First-principles data

NaNCO (#160) was studied in OFR2, where its cell volume V (hexagonal axes, 12 atoms) equals 163.2 Å³.

BeHg3Te4 (P-43m) was studied in r2SCAN+SOC, where its cell volume V equals 252.3 Å³ and its number of atoms in the cell equals 8.